DFT results

Bi4O4Se3 in Amm2
functional: DFT-r2SCAN
largest electrons' part of the Pockels coefficient: 1.81 pm/V